## CaCd3Zn (I4mm)
SevenNet-0 (machine-learned potential) results
cell volume V (Z = 2): 243.4 Å³

## Cu3Pd3Au6In4 (Fmmm)
PBEsol results
unit cell volume: 1042 Å³
number of formula units Z: 4
volume per atom: 16.28 Å³

## Cu5Al (F-43m)
r2SCAN+SOC results
conventional cell volume: 299.4 Å³
number of atoms in the cell: 24

## InAlAsSb (P21/m)
r²SCAN results
cell volume: 195.5 Å³
number of atoms in the cell: 8

## LaCdZnAl₂ intermetallic (No. 119)
HSE06 results
unit cell volume: 217.9 Å³
number of formula units Z: 2

## LaSO (Cmce)
HSE06 results
conventional cell volume: 464.5 Å³
number of formula units Z: 8

## Mn4Pd3Ni (P4/mmm)
r²SCAN results
cell volume: 115.0 Å³
number of formula units Z: 1

## SrCuZnF7 (P-1)
r²SCAN results
cell volume (Z = 2): 241.2 Å³